Calculated properties

We ran r2SCAN on CsSiB3O7 (space group Pna21) and found that its elastic constant (C44) is 34.6 GPa, its elastic constant (C55) is 8.5 GPa and its elastic constant (C66) is 24.5 GPa. We ran r2SCAN on marcasite-type NiSe2 and found that its elastic constant (C11) is 168 GPa, its elastic constant (C12) is 46.9 GPa, its elastic constant (C13) is 43.6 GPa, its elastic constant (C22) is 154 GPa, its elastic constant (C23) is 38.2 GPa and its elastic constant (C33) is 130 GPa.